[DFT (r2SCAN)] ZnIn2GeO6 [#146]: effective mass of electrons = 0.22 m0